{"compound": "Sc6CuAuIn4", "space_group": "I4/mmm", "system": "+3% biaxial strain in the (001) plane, other dimensions held", "method": "MACE-MPA-0 (machine-learned potential)", "lowest q = 0 optical phonon frequency ν_opt (minus sign if imaginary) [cm-1]": -30.52}
{"compound": "PtTa2S6", "space_group": "C2/m", "system": "Br substituting for S (site 2 of 3), 1 in 18", "method": "r2SCAN+D3(BJ)", "a-axis lattice constant [Å]": 12.02, "unit cell dimension b [Å]": 3.292, "cell length c [Å]": 10.06, "average nearest-neighbor distance at the 3-coordinate dopant site [Å]": 2.644, "ΔV_atom/V_atom [%]": 1.886}